Calculated properties

[PET-OMAD-S (machine-learned potential)] In3GaAs2Sb2 (Cm): cell volume V = 477.4 Å³, number of atoms in the cell = 16, volume per atom = 29.84 Å³
[HSE06 hybrid DFT] Ag4TiTe2S2 (C2, monoclinic): volume of the conventional unit cell = 468.2 Å³, number of formula units Z = 2